Simulation summary

With HSE06, we obtain for Al$_{5}$BN$_{6}$ [P31m] (+3% strain applied along the [0001] axis) a calculated band gap of 5.9 eV.

With HSE06, we obtain for Pd2TiO6 [C2/m] a calculated band gap of 1.8 eV.

With HSE06, we obtain for C11H11F5O3S [P-1] a calculated band gap of 3.3 eV.

Calculations on Y2SnGe [C2/m] (4 + 4 superlattice) with LDA yield a calculated band gap of 0.0 eV.

Calculations on Ta2W6NbCo [Amm2] with HSE06 yield a calculated band gap of 0.0 eV.

With HSE06, we obtain for SrPt$_{2}$ZnAl [I$\bar{4}$m2] a calculated band gap of 0.0 eV.

With HSEsol, we obtain for a (11$\bar{2}$0)-oriented film of YbZnSn (around 9 angstroms thick, outermost tin swapped out for lead) a calculated band gap of 0.0 eV.

Calculations on LaPaSe$_{4}$ [P4/mmm] with r2SCAN+rVV10 yield a calculated band gap of 0.2 eV.

Calculations on HfNb4Mn5 [P4/mmm] with r2SCAN yield a calculated band gap of 0.0 eV.

Calculations on C$_{2}$INO [P$\bar{1}$] with evGW0@r2SCAN yield a calculated band gap of 5.1 eV.

With r2SCAN+rVV10, we obtain for C$_{7}$H$_{8}$BNO$_{2}$ [P2$_{1}$2$_{1}$2$_{1}$] a calculated band gap of 3.5 eV.

Calculations on BiScS$_{3}$ [P2$_{1}$/m] with r2SCAN+D4 yield a calculated band gap of 1.5 eV.